Computed values

According to PET-MAD-S 1.6 (machine-learned potential), orthorhombic Na<sub>2</sub>LiS<sub>3</sub> (Amm2, no. 38) has a unit cell volume of 495.2 Å³, a number of formula units Z of 4 and a volume per atom of 20.63 Å³.
At the GFN1-xTB (tight binding) level, monoclinic HfGeSi<sub>4</sub>N<sub>8</sub> (Pm, no. 6) shows a unit cell volume (Z = 1) of 170.5 Å³.
According to optB86b-vdW, 1T-tantalum(IV) selenide has a unit cell volume of 65.37 Å³ and a number of formula units Z of 1.
According to HSE06, tetragonal BeSiO<sub>3</sub> (P4<sub>2</sub>/ncm, no. 138) has a unit cell volume (Z = 4) of 172.2 Å³.
According to r2SCAN, LaCu2 (P6/mmm) has a unit cell volume of 61.92 Å³ and a number of atoms in the cell of 3.
At the r2SCAN level, orthorhombic K<sub>2</sub>AgSb (Cmcm, no. 63) shows a unit cell volume of 547.4 Å³ and a number of atoms in the cell of 16.
According to r2SCAN, monoclinic LiAgSb<sub>2</sub>Se<sub>4</sub> (P2/m, no. 10) has a unit cell volume (Z = 1) of 189.1 Å³.
At the r2SCAN level, monoclinic Zn<sub>3</sub>SeTe<sub>2</sub> (Cc, no. 9) shows a unit cell volume of 635.7 Å³ and a number of atoms in the cell of 24.
According to r2SCAN, trigonal Ga<sub>2</sub>AlSb<sub>3</sub> (P31m, no. 157) has a unit cell volume (Z = 2) of 348.5 Å³.
According to r2SCAN, tetragonal LaLu<sub>5</sub>Os<sub>2</sub>Rh<sub>2</sub> (P4/mmm, no. 123) has a unit cell volume (Z = 1) of 215.3 Å³.
According to r²SCAN+rVV10, hexagonal InAlO<sub>3</sub> (P6<sub>3</sub>/mmc, no. 194) has a unit cell volume of 108.0 Å³ and a number of atoms in the cell of 10.
At the PBE level, Sr2PbSnO6 (C2/m) shows a unit cell volume of 292.7 Å³ and a number of atoms in the cell of 20.
At the PBE level, rocksalt hafnium(IV) carbide shows a unit cell volume (8 atoms) of 101.1 Å³.
According to LAK, TiSi (Cmmm) has a unit cell volume (4 atoms) of 58.93 Å³.
At the LDA level, rock-salt HfN (Fm-3m) shows a unit cell volume (Z = 4) of 89.03 Å³.
According to r2SCAN, trigonal SrYPt<sub>2</sub>P<sub>2</sub> (P-3m1, no. 164) has a unit cell volume (6 atoms) of 122.9 Å³.
According to MACE-MPA-0 (machine-learned potential), Na2AlNiO4 (P2/m) (remark: not the ground state) has a unit cell volume (8 atoms) of 80.53 Å³.
At the r2SCAN level, tetragonal Pd<sub>6</sub>SnBi<sub>2</sub> (I4mm, no. 107) shows a unit cell volume of 347.8 Å³ and a number of atoms in the cell of 18.
At the r2SCAN level, rhombohedral Sr<sub>2</sub>Au<sub>6</sub>Zn<sub>3</sub> (R-3c, no. 167) shows a unit cell volume (hexagonal axes, Z = 6) of 1352 Å³.
At the PBEsol level, GaAuPdSn (P3m1) shows a unit cell volume (Z = 1) of 76.81 Å³ and a volume per atom of 19.20 Å³.
According to PET-OMAD-S (machine-learned potential), tetragonal IrIn<sub>6</sub> (P4/mmm, no. 123) has a unit cell volume of 164.2 Å³ and a number of formula units Z of 1.
According to PBE, orthorhombic HfNi<sub>2</sub>Al<sub>2</sub> (Pbcm, no. 57) has a unit cell volume (20 atoms) of 287.6 Å³.
At the r2SCAN level, monoclinic K<sub>2</sub>YBiSe<sub>4</sub> (P2/m, no. 10) shows a unit cell volume (Z = 1) of 238.7 Å³.
At the PBEsol level, rhombohedral LaAgIn<sub>2</sub> (R3m, no. 160) shows a unit cell volume (hexagonal axes) of 289.9 Å³ and a number of formula units Z of 3.
At the PBEsol level, tetragonal K<sub>2</sub>InGaTe<sub>4</sub> (I-4, no. 82) shows a unit cell volume of 592.7 Å³ and a number of atoms in the cell of 16.
At the r2SCAN level, RuNi3Co2 (P3m1) shows a unit cell volume (Z = 1) of 68.10 Å³.
According to r2SCAN, orthorhombic NiPtGe (Pnma, no. 62) has a unit cell volume (Z = 4) of 162.6 Å³.
According to HSE06, orthorhombic strontium metatantalate (SrTa<sub>2</sub>O<sub>6</sub>) (Aea2, no. 41) has a unit cell volume (36 atoms) of 484.6 Å³.
According to optB88-vdW, Ni3RuSi8 (Pm-3m) has a unit cell volume of 170.0 Å³, a number of atoms in the cell of 12 and a volume per atom of 14.17 Å³.
At the HSE06+D3 level, monoclinic ZrSnO<sub>4</sub> (P2/c, no. 13) shows a unit cell volume (Z = 2) of 142.7 Å³ and a volume per atom of 11.89 Å³.
At the mBEEF level, tetragonal ZrGe<sub>2</sub>CuN (P4/mmm, no. 123) shows a unit cell volume of 76.98 Å³ and a number of formula units Z of 1.
According to PBE, rhombohedral NaYSe<sub>2</sub> (R-3m, no. 166) has a unit cell volume (hexagonal axes) of 312.6 Å³, a number of formula units Z of 3 and a volume per atom of 26.05 Å³.